DFT results

Crystal & Symmetry & Theory & Result \\
\hline
ordered Si0.625Ge0.375 & No. 215 & GFN1-xTB (tight binding) & unit-cell volume 182.7 Å³; number of atoms in the cell 8 \\
In2GaAs3 & No. 119 & GGA-PBE & unit-cell volume 330.5 Å³; number of formula units Z 2 \\
Cu6MgAl & Fm-3m & HSE06 hybrid DFT & unit-cell volume 414.2 Å³; number of formula units Z 4 \\
Co3Ga2Sn & No. 187 & r2SCAN meta-GGA & unit-cell volume (6 atoms) 92.58 Å³ \\
Cs2Pt2NiSe4 & No. 69 & r2SCAN meta-GGA & unit-cell volume 1052 Å³; number of atoms in the cell 36 \\
Tl2TeBr6 & No. 128 & r2SCAN0 & unit-cell volume 609.1 Å³; number of formula units Z 2 \\
Mg2Pd9As & No. 123 & r2SCAN meta-GGA & unit-cell volume (12 atoms) 181.7 Å³ \\
ordered Ba0.75Sr0.25O & No. 221 & PET-OMAD-S (machine-learned potential) & unit-cell volume (8 atoms) 160.0 Å³ \\